Computed values

1. TaFeRh2 [P4/mmm], on the lattice of TaRuRh2: PBEsol+DMFT electronic heat capacity coefficient γ 36.608 mJ/(mol K²)
2. PtNi5 [Cmmm], on the lattice of CoNi5: PBEsol+DMFT electronic heat capacity coefficient γ 66.54 mJ/(mol K²)
3. Ru1 Ta2 [I4/mmm]: PBEsol+DMFT electronic heat capacity coefficient γ 8.874 mJ/(mol K²)
4. Al1 Au6 Pd1 [P4/mmm]: PBEsol+DMFT electronic heat capacity coefficient γ 6.712 mJ/(mol K²)
5. Fe2NiB2 [Immm]: PBEsol+DMFT electronic heat capacity coefficient γ 48.095 mJ/(mol K²)
6. Pd1 V1 [Pmma], +1.5% uniaxial deformation along [100], cell otherwise fixed: PBEsol+DMFT electronic heat capacity coefficient γ 9.588 mJ/(mol K²)
7. Al1 Pd1 Y2 [Amm2]: PBEsol+DMFT electronic heat capacity coefficient γ 9.176 mJ/(mol K²)
8. SrNi2Sn2 [I4/mmm]: PBEsol+DMFT electronic heat capacity coefficient γ 9.490 mJ/(mol K²)
9. Bi1 Cu1 O4 [Cmmm], under biaxial strain of +1% in the (001) plane: PBEsol+DMFT electronic heat capacity coefficient γ 9.396 mJ/(mol K²)
10. C1 Cr1 Mo2 N2 [P-6m2]: PBEsol+DMFT electronic heat capacity coefficient γ 14.166 mJ/(mol K²)
11. Ag9 Ni1 Ta2 [I4/mmm], ordered, space group I4/mmm, 56% unlike pairs: PBEsol+DMFT electronic heat capacity coefficient γ 13.93 mJ/(mol K²)
12. Al1 Co2 Sn1 [I4/mmm]: PBEsol+DMFT electronic heat capacity coefficient γ 24.220 mJ/(mol K²)
13. Co2 Ir1 Ti3 [P4/mmm], (1 0 1)-oriented surface, film thickness 8.4 Å: PBEsol+DMFT electronic heat capacity coefficient γ 35.700 mJ/(mol K²)
14. Nb1 S5 W1 [P21/m]: PBEsol+DMFT electronic heat capacity coefficient γ 2.569 mJ/(mol K²)
15. In1 Ni2 Pt3 [P4/mmm], at the lattice parameters of Pt3Ni2Au: PBEsol+DMFT electronic heat capacity coefficient γ 43.902 mJ/(mol K²)
16. niobium(IV) carbide (NbC) [P-6m2], ε_[0001] = -1.6%, uniaxial: PBEsol+DMFT electronic heat capacity coefficient γ 4.404 mJ/(mol K²) [experiment: unstrained NbC (Fm-3m): Sommerfeld coefficient 2.84 mJ/(mol K²) (nearly stoichiometric, composition closest to 1:1)]